DFT (r2SCAN) run on PdMg3La3Ge2 [P-62m, no. 189] finished: formation energy from the elements = -0.76 eV per atom